Calculated properties

r²SCAN+U predicts that a Ti2TcO6(100) slab [P42/mnm] (on: cation) has an adsorption energy of CO on a metal or metalloid ion of -1.06 eV, an adsorption energy of H2O on a metal or metalloid ion of -1.67 eV and an adsorption energy of CO on a metal or metalloid ion less that of H2O of 0.61 eV.

HSE06+SOC predicts that mobile holes (h⁺) in SrLaAuS3 [Cmcm] has a Seebeck coefficient at 900 K (doping 1e+18 per cm³) of 748 μV/K, a Seebeck coefficient at 900 K (doping 1e+19 per cm³) of 550 μV/K, a Seebeck coefficient at 900 K (doping 1e+20 per cm³) of 354 μV/K and a Seebeck coefficient at 900 K (doping 1e+21 per cm³) of 176 μV/K.